First-principles data

* MnFeAuAl3 (I4/mmm): HSE06 hybrid DFT (remark: doubtful: it relaxed to a cell whose proportions differ from the given one's by over 8%; another spin order may be lower) magnetic moment 5.98 μB/formula unit
* Sc3FeC4 (Immm): optB86b-vdW magnetic moment 0.44 μB/formula unit